First-principles data

- Sc$_{2}$Pt$_{3}$Zn$_{2}$ (C2/m): r²SCAN unit cell volume 235.3 Å³, number of atoms in the cell 14
- Cu$_{2}$Co$_{2}$Al$_{7}$ (C2/m): r²SCAN unit cell volume (Z = 2) 291.7 Å³, volume per atom 13.26 Å³
- Cu$_{2}$BeSnTe$_{4}$ (I$\bar{4}$): HSE06 unit cell volume 434.7 Å³, number of formula units Z 2
- URuSb$_{2}$ (P4/nmm): HSE06 (remark: doubtful) unit cell volume (8 atoms) 178.9 Å³
- LaIrS$_{3}$ (Cmcm): r²SCAN unit cell volume 390.0 Å³, number of atoms in the cell 20, volume per atom 19.50 Å³
- B$_{5}$N$_{3}$PAs (Imm2): SG4 unit cell volume 163.9 Å³, number of atoms in the cell 20
- InGaSe$_{2}$ (I4cm): LDA unit cell volume 389.0 Å³, number of formula units Z 4
- ScBN$_{2}$ (P$\bar{6}$m2): LDA unit cell volume 57.13 Å³, number of atoms in the cell 4
- TaVN$_{2}$ (P$\bar{6}$m2): PBEsol unit cell volume 38.29 Å³, number of formula units Z 1
- Cu2SnGeO6 (R3): MACE-MPA-0 (machine-learned potential) unit cell volume (hexagonal axes, 30 atoms) 322.1 Å³, volume per atom 10.74 Å³
- La2CuSn6 (Amm2): PBEsol unit cell volume 469.1 Å³, number of formula units Z 2, volume per atom 26.06 Å³
- La12CoNiSb10Te2 (Pmm2): r²SCAN unit cell volume (26 atoms) 850.2 Å³, volume per atom 32.70 Å³
- ScPtSn (F-43m): PBEsol unit cell volume (Z = 4) 254.9 Å³
- CsP$_{7}$ (Pbcm): r2SCAN+rVV10 unit cell volume 835.2 Å³, number of formula units Z 4
- HfBi (Cmcm): r²SCAN unit cell volume (24 atoms) 591.1 Å³
- ScMg$_{5}$Pt$_{6}$Sn$_{3}$ (P3m1): PBE unit cell volume (Z = 1) 293.0 Å³
- CaAl$_{2}$PtPb (Fmm2): SevenNet-0 (machine-learned potential) (remark: doubtful: it relaxed to a cell whose proportions differ from the given one's by over 8%) unit cell volume (Z = 4) 448.2 Å³
- Na3SbS3 (P213): r²SCAN unit cell volume 650.2 Å³, number of formula units Z 4, volume per atom 23.22 Å³
- LiHV2O6 (R3): PET-MAD-S 1.6 (machine-learned potential) unit cell volume (hexagonal axes) 283.5 Å³, number of formula units Z 3
- HfSi$_{3}$C$_{4}$ (R3m): mBEEF unit cell volume (hexagonal axes) 276.8 Å³, number of atoms in the cell 24
- YAl$_{3}$O$_{6}$ (R$\bar{3}$): MACE-MPA-0+D3(BJ) (machine-learned potential) unit cell volume (hexagonal axes) 331.7 Å³, number of formula units Z 3, volume per atom 11.06 Å³
- ZrRhGe (F$\bar{4}$3m): r²SCAN unit cell volume (12 atoms) 227.8 Å³
- scheelite-type HfSiO4 (I41/a): OFR2 unit cell volume (24 atoms) 230.5 Å³
- NbMoSiC$_{3}$ (P3m1): PET-OMat-S (machine-learned potential) unit cell volume 152.3 Å³, number of atoms in the cell 12, volume per atom 12.69 Å³
- Na2Mn5Ge2O10 (C2): r2SCAN+U unit cell volume (Z = 2) 522.9 Å³, volume per atom 13.76 Å³
- Hf$_{5}$As$_{4}$ (C2/m): r²SCAN unit cell volume (Z = 2) 365.2 Å³, volume per atom 20.29 Å³
- SrAuSb (P63/mmc): r2SCAN+rVV10 unit cell volume 166.1 Å³, number of formula units Z 2
- Fe$_{2}$GeO$_{5}$ (I4$_{1}$/amd): r²SCAN unit cell volume 384.3 Å³, number of formula units Z 4, volume per atom 12.01 Å³
- W$_{2}$Be$_{10}$C$_{7}$ (R$\bar{3}$m): r2SCAN+rVV10 unit cell volume (hexagonal axes) 421.2 Å³, number of formula units Z 3
- Ti$_{4}$CON$_{2}$ (P2/m): r²SCAN unit cell volume 77.68 Å³, number of formula units Z 1
- Mg5HgO6 (P2/m): PBE unit cell volume (Z = 1) 127.0 Å³
- GeSiO$_{4}$ (P2): SevenNet-l3i5+D3(BJ) (machine-learned potential) unit cell volume 236.5 Å³, number of atoms in the cell 18, volume per atom 13.14 Å³